Sr2CaAl2P4 (space group C2/m, monoclinic), at T = 300 K by DFT (r2SCAN) => lattice thermal conductivity (a) 3.0 W/(m K), lattice thermal conductivity (b) 5.9 W/(m K), lattice thermal conductivity (c) 2.6 W/(m K)